DFT results

Compound; Symmetry; System; Functional; Zero phonon line (electron capture at charge 0) [eV]; Relaxation energy (electron capture at charge 0) [eV]; Mean phonon energy (electron capture at charge 0) [meV]; Lower bound on the Huang Rhys factor (electron capture at charge 0); Classical barrier to nonradiative capture (electron capture at charge 0) [eV]
O14P5Y; No. 15; Cl atom occupying an O lattice site, 8f site at (0.08, 0.07, 0.09); r²SCAN with HSE06 band edges; 3.87; 2.83; 56; 50.7; 0.10